DFT results

r2SCAN+rVV10 run on MgMo6Te6 (magnesium molybdenum telluride) (C2/m) finished: plasma frequency = 1.67 eV, rms Fermi velocity = 3.92 ×10⁵ m/s, resistivity times mean free path = 94.6 ×10⁻¹⁶ Ω m², lowest plasma frequency = 0.32 eV, highest plasma frequency = 2.83 eV, resistivity times mean free path along best axis = 35.7 ×10⁻¹⁶ Ω m²
r²SCAN run on LaPd8Au4 intermetallic (I4/mmm) finished: plasma frequency = 3.51 eV, rms Fermi velocity = 4.04 ×10⁵ m/s, resistivity times mean free path = 18.2 ×10⁻¹⁶ Ω m², lowest plasma frequency = 3.29 eV, highest plasma frequency = 3.92 eV, resistivity times mean free path along best axis = 15.3 ×10⁻¹⁶ Ω m²
r²SCAN run on Y3O (R-3c) finished: plasma frequency = 1.52 eV, rms Fermi velocity = 1.54 ×10⁵ m/s, resistivity times mean free path = 36.0 ×10⁻¹⁶ Ω m², lowest plasma frequency = 1.30 eV, highest plasma frequency = 1.62 eV, resistivity times mean free path along best axis = 34.0 ×10⁻¹⁶ Ω m²
r²SCAN run on Cu6InO8 (copper indium oxide) (Fm-3m) finished: plasma frequency = 1.08 eV, rms Fermi velocity = 1.96 ×10⁵ m/s, resistivity times mean free path = 99.1 ×10⁻¹⁶ Ω m², spin polarisation of current = -64 %
r²SCAN run on ScCuIn intermetallic (Pmma) finished: plasma frequency = 3.05 eV, rms Fermi velocity = 4.64 ×10⁵ m/s, resistivity times mean free path = 26.6 ×10⁻¹⁶ Ω m², lowest plasma frequency = 1.22 eV, highest plasma frequency = 4.97 eV, resistivity times mean free path along best axis = 10.4 ×10⁻¹⁶ Ω m²
r²SCAN run on Ba8Pt2Ag3 (C2/m) finished: plasma frequency = 1.98 eV, rms Fermi velocity = 3.13 ×10⁵ m/s, resistivity times mean free path = 41.7 ×10⁻¹⁶ Ω m², lowest plasma frequency = 1.84 eV, highest plasma frequency = 2.07 eV, resistivity times mean free path along best axis = 38.5 ×10⁻¹⁶ Ω m²
r²SCAN run on MgAu6Zn8 (R-3) finished: plasma frequency = 6.45 eV, rms Fermi velocity = 9.48 ×10⁵ m/s, resistivity times mean free path = 11.9 ×10⁻¹⁶ Ω m², lowest plasma frequency = 6.37 eV, highest plasma frequency = 6.63 eV, resistivity times mean free path along best axis = 10.9 ×10⁻¹⁶ Ω m²
r²SCAN run on Ti3Ag2 intermetallic (I4/mmm) finished: plasma frequency = 2.30 eV, rms Fermi velocity = 2.17 ×10⁵ m/s, resistivity times mean free path = 22.6 ×10⁻¹⁶ Ω m², lowest plasma frequency = 1.90 eV, highest plasma frequency = 2.47 eV, resistivity times mean free path along best axis = 20.0 ×10⁻¹⁶ Ω m²
r²SCAN run on Y2CoSn3 intermetallic (Cm) finished: plasma frequency = 1.97 eV, rms Fermi velocity = 2.61 ×10⁵ m/s, resistivity times mean free path = 35.8 ×10⁻¹⁶ Ω m², lowest plasma frequency = 1.76 eV, highest plasma frequency = 2.33 eV, resistivity times mean free path along best axis = 26.9 ×10⁻¹⁶ Ω m²
r²SCAN run on V12RhSi3 (Pmmm) finished: plasma frequency = 2.33 eV, rms Fermi velocity = 1.74 ×10⁵ m/s, resistivity times mean free path = 17.4 ×10⁻¹⁶ Ω m², lowest plasma frequency = 2.28 eV, highest plasma frequency = 2.41 eV, resistivity times mean free path along best axis = 15.1 ×10⁻¹⁶ Ω m²
r²SCAN run on Ag2In4Sn intermetallic (Cm) finished: plasma frequency = 4.45 eV, rms Fermi velocity = 6.83 ×10⁵ m/s, resistivity times mean free path = 18.0 ×10⁻¹⁶ Ω m², lowest plasma frequency = 3.83 eV, highest plasma frequency = 5.08 eV, resistivity times mean free path along best axis = 14.6 ×10⁻¹⁶ Ω m²
r²SCAN run on K3Os2P3 (potassium osmium phosphide) (P2_1/m) finished: plasma frequency = 1.58 eV, rms Fermi velocity = 1.86 ×10⁵ m/s, resistivity times mean free path = 41.5 ×10⁻¹⁶ Ω m², lowest plasma frequency = 0.44 eV, highest plasma frequency = 2.40 eV, resistivity times mean free path along best axis = 20.1 ×10⁻¹⁶ Ω m²
r²SCAN run on CaRh5Sb2 (calcium rhodium antimonide) (Immm) finished: plasma frequency = 3.68 eV, rms Fermi velocity = 3.45 ×10⁵ m/s, resistivity times mean free path = 13.9 ×10⁻¹⁶ Ω m², lowest plasma frequency = 3.20 eV, highest plasma frequency = 4.05 eV, resistivity times mean free path along best axis = 11.9 ×10⁻¹⁶ Ω m²
r²SCAN run on Sc5Pt4Si6 (scandium platinum silicide) (Immm) finished: plasma frequency = 2.24 eV, rms Fermi velocity = 3.45 ×10⁵ m/s, resistivity times mean free path = 37.8 ×10⁻¹⁶ Ω m², lowest plasma frequency = 1.43 eV, highest plasma frequency = 2.99 eV, resistivity times mean free path along best axis = 23.9 ×10⁻¹⁶ Ω m²
r²SCAN run on LaCo2Ge2 (lanthanum cobalt germanide) (I4/mmm) finished: plasma frequency = 3.16 eV, rms Fermi velocity = 3.20 ×10⁵ m/s, resistivity times mean free path = 17.0 ×10⁻¹⁶ Ω m², lowest plasma frequency = 2.89 eV, highest plasma frequency = 3.65 eV, resistivity times mean free path along best axis = 13.3 ×10⁻¹⁶ Ω m²
r²SCAN run on GaAl7 (Fm-3m) finished: plasma frequency = 11.06 eV, rms Fermi velocity = 14.1 ×10⁵ m/s, resistivity times mean free path = 5.99 ×10⁻¹⁶ Ω m²
r²SCAN run on MgRh5Al4 (P4/mmm) finished: plasma frequency = 4.43 eV, rms Fermi velocity = 8.48 ×10⁵ m/s, resistivity times mean free path = 23.6 ×10⁻¹⁶ Ω m², lowest plasma frequency = 4.03 eV, highest plasma frequency = 4.61 eV, resistivity times mean free path along best axis = 21.9 ×10⁻¹⁶ Ω m²
r²SCAN run on V2Pd3 intermetallic (I4/mmm) finished: plasma frequency = 3.45 eV, rms Fermi velocity = 2.40 ×10⁵ m/s, resistivity times mean free path = 11.9 ×10⁻¹⁶ Ω m², lowest plasma frequency = 2.54 eV, highest plasma frequency = 3.82 eV, resistivity times mean free path along best axis = 9.65 ×10⁻¹⁶ Ω m²
r²SCAN run on PrMnGe (praseodymium manganese germanide) (P4/nmm) finished: plasma frequency = 0.24 eV, rms Fermi velocity = 1.51 ×10⁵ m/s, lowest plasma frequency = 0.21 eV, highest plasma frequency = 0.25 eV
r²SCAN run on Ca2RhZn3Ge4 (calcium rhodium zinc germanide) (P-4m2) finished: plasma frequency = 5.08 eV, rms Fermi velocity = 7.28 ×10⁵ m/s, resistivity times mean free path = 15.0 ×10⁻¹⁶ Ω m², lowest plasma frequency = 3.74 eV, highest plasma frequency = 5.63 eV, resistivity times mean free path along best axis = 12.7 ×10⁻¹⁶ Ω m²
r²SCAN run on Ca2Rh3ZnGa4 (P-4m2) finished: plasma frequency = 4.66 eV, rms Fermi velocity = 5.61 ×10⁵ m/s, resistivity times mean free path = 13.4 ×10⁻¹⁶ Ω m², lowest plasma frequency = 3.86 eV, highest plasma frequency = 5.01 eV, resistivity times mean free path along best axis = 11.3 ×10⁻¹⁶ Ω m²
r²SCAN run on Ba3Rh4Cu2 intermetallic (C2/m) finished: plasma frequency = 2.28 eV, rms Fermi velocity = 2.80 ×10⁵ m/s, resistivity times mean free path = 30.3 ×10⁻¹⁶ Ω m², lowest plasma frequency = 1.09 eV, highest plasma frequency = 3.32 eV, resistivity times mean free path along best axis = 15.4 ×10⁻¹⁶ Ω m²
r²SCAN run on Hf3NbRh2 intermetallic (P4/mmm) finished: plasma frequency = 4.57 eV, rms Fermi velocity = 4.76 ×10⁵ m/s, resistivity times mean free path = 11.8 ×10⁻¹⁶ Ω m², lowest plasma frequency = 2.40 eV, highest plasma frequency = 5.33 eV, resistivity times mean free path along best axis = 8.69 ×10⁻¹⁶ Ω m²
r²SCAN run on MgCu intermetallic (R-3m) finished: plasma frequency = 7.62 eV, rms Fermi velocity = 9.06 ×10⁵ m/s, resistivity times mean free path = 8.36 ×10⁻¹⁶ Ω m², lowest plasma frequency = 7.48 eV, highest plasma frequency = 7.68 eV, resistivity times mean free path along best axis = 8.26 ×10⁻¹⁶ Ω m²